Computed values

compound & method & remark & log₁₀ tunnelling current density at breakdown [A/cm²] \\
\hline
Al$_{3}$InAsP$_{3}$ (1.5 µm, 1e15 cm⁻³ doping) & VASP (PBE) & an upper limit & -20 \\
3C-C (thickness 10 µm, doping 5e15 cm⁻³) & Band-to-band tunnelling model with HSE06 gap and PBE momentum matrix elements & an upper limit & -20 \\
2e15 cm-3 doped 2H-BP of thickness 10 µm & Band-to-band tunnelling model with HSE06 gap and PBE momentum matrix elements & an upper limit & -20 \\